Calculations on a Si-for-Al substitution next to a N vacancy in wurtzite AlN (P6₃mc, no. 186) with DFT-HSE06 (remark: Si_Al–v_N(+4) may not be converged; shallow levels aren't counted) yield a q_max (most positive stable charge) of 4 e. Calculations on the PbGa₆ZnAs₈ (110) surface (F-43m, no. 216) with DFT-r2SCAN yield a WF of 5.15 eV. With DFT-r2SCAN, we obtain for Ga substituting for Pb (site 1 of 5) in Pb5Sn2S5Se2 (Cm) (1 in 15) an energy of substitution of 1.12 eV. With DFT-HSE06, we obtain for ordered KI₀.₂₅Br₀.₇₅ (Pm-3m, no. 221) a calculated minimum direct energy gap of 5.40 eV, a calculated band-gap energy (incl. SOC) of 5.13 eV and a calculated lowest direct energy gap with spin–orbit effects of 5.13 eV. With DFT-r2SCAN, we obtain for Au4GeBi2 (P21/m) a bulk resistivity times mean free path along the axis where the product is largest of 24.9 ×10⁻¹⁶ Ω m². With DFT-r2SCAN, we obtain for TmWO4Cl (P-1) a max. phonon frequency of 1019 1/cm, a highest Γ-point LO phonon wavenumber of 1011 1/cm, an arithmetic mean of the phonon frequencies of 334 1/cm, an equivalent Debye temperature for the first phonon frequency moment of 642 K, a widest phononic band gap of 301 1/cm and a zero-point energy of 62.2 meV/atom. With DFT-r2SCAN, we obtain for Cu₃Zr₅ (P4/mmm, no. 123) a magnetization M of 0.10 μ_B/atom. With DFT-PBEsol, we obtain for TiMg₂Y₂ (I4/mmm, no. 139) an elastic shear modulus of 32 GPa and a Young's modulus (Y) of 79 GPa.